Within PET-OMat-S (machine-learned potential), Co2Si in Fm-3m is found to have a unit-cell volume (12 atoms) of 147.0 Å³.
AlF4 in I41/amd was studied in r2SCAN, where its unit-cell volume (40 atoms) equals 451.6 Å³.
ordered AgIn<sub>0.5</sub>Ga<sub>0.5</sub> in P4/mmm was studied in PBEsol, where its unit-cell volume equals 73.00 Å³ and its number of atoms in the cell equals 4.
TiSi2-type RuAl<sub>2</sub> was studied in PBEsol, where its unit-cell volume (Z = 8) equals 330.1 Å³.
Tl<sub>3</sub>AsSe<sub>2</sub>S in Cm was studied in r2SCAN, where its unit-cell volume equals 411.4 Å³, its number of atoms in the cell equals 14 and its volume per atom equals 29.38 Å³.
hcp scandium was studied in BEEF-vdW, where its unit-cell volume equals 49.24 Å³ and its number of atoms in the cell equals 2.
Within PBEsol, RbNaPtC<sub>6</sub>N<sub>6</sub> in P312 is found to have a unit-cell volume (15 atoms) of 297.6 Å³.
Nb<sub>3</sub>Mo in Fm-3m was studied in r2SCAN, where its unit-cell volume equals 276.3 Å³, its number of formula units Z equals 4 and its volume per atom equals 17.27 Å³.
Within PBEsol, Ca<sub>2</sub>RhNiGe<sub>2</sub> in P-4m2 is found to have a unit-cell volume of 115.2 Å³, a number of atoms in the cell of 6 and a volume per atom of 19.20 Å³.
AgAl3 in Cmmm was studied in r2SCAN, where its unit-cell volume (Z = 2) equals 130.2 Å³.
GeI3 in R-3 was studied in optPBE-vdW, where its unit-cell volume (hexagonal axes) equals 1081 Å³ and its number of formula units Z equals 6.
CaThPt<sub>3</sub> in Cmmm was studied in r2SCAN+rVV10, where its unit-cell volume equals 426.8 Å³, its number of atoms in the cell equals 20 and its volume per atom equals 21.34 Å³.
Within PBE, C15 TaV<sub>2</sub> in Fd-3m is found to have a unit-cell volume of 364.3 Å³, a number of atoms in the cell of 24 and a volume per atom of 15.18 Å³.
PtNO<sub>2</sub>F<sub>6</sub> in Cmmm was studied in optPBE-vdW, where its unit-cell volume equals 265.3 Å³, its number of atoms in the cell equals 20 and its volume per atom equals 13.26 Å³.
Within PBEsol, VSn in I4/mmm is found to have a unit-cell volume (8 atoms) of 149.4 Å³ and a volume per atom of 18.68 Å³.
CdHg3SSeTe2 in Cm was studied in PET-OMAD-S (machine-learned potential), where its unit-cell volume equals 489.1 Å³ and its number of formula units Z equals 2.